| compound | space group | system | theory | remark | surface energy [J/m²] |
|---|---|---|---|---|---|
| Ti2NbPd8 | C2/m | (100) surface, 13.2 Å film | WC | doubtful: it includes the strain energy of another functional's geometry | 2.2 |
| CdN₂Si (210) | No. 33 | - | r2SCAN | may be polar | 1.9 |
| ZnPo | F-43m | (331) surface | r2SCAN+rVV10 | may be polar | 0.5 |
| InTi (100) | No. 51 | 9.7 Å thin film | LDA | doubtful: it includes the strain energy of another functional's geometry | 1.4 |
| Nb₂Ta₃ (110) | No. 139 | - | r2SCAN+rVV10 | - | 2.7 |
| Ba₄OP₂ (100) | No. 61 | - | r2SCAN+rVV10 | - | 0.5 |
| NdNi2Ge2 | I4/mmm | (001) surface, no spin | r2SCAN | - | 1.4 |
| Er₃NTl (211) | No. 221 | - | r2SCAN | - | 1.5 |